When a-SiO2/a-HfO2 (oxide layer: 75% Dy + 25% P) is calculated with r2SCAN (remark: a learned potential made the glass), the V_t shift is -0.384 V, the thickness increase is 2.86 Å and the E_form per cation w.r.t. crystalline oxide is -0.375 eV.

We ran r2SCAN on amorphous SiO2/largely crystalline HfO2 with an oxide layer of 50% Ca and 50% Pb (remark: a learned potential made the glass) and found that its V_t shift is -0.841 V, its thickness increase is 2.520 Å and its E_form per cation w.r.t. crystalline oxide is -0.517 eV.

When SiO2(amorphous)/HfO2(largely crystalline) with a layer of CaO_x containing 3.6×10¹⁴ cations/cm² is calculated with r2SCAN (remark: a learned potential made the glass; this method failed its lab check), the V_t shift is -0.455 V, the thickness increase is 1.026 Å and the E_form per cation w.r.t. crystalline oxide is -0.793 eV.